Simulation summary

When Ge2N3H (Cmc21) is calculated with HSE06, the unit cell volume is 280.1 Å³, the number of atoms in the cell is 24 and the volume per atom is 11.67 Å³.
We ran r²SCAN on zinc-blende BeSe (F-43m) and found that its unit cell volume (8 atoms) is 138.0 Å³.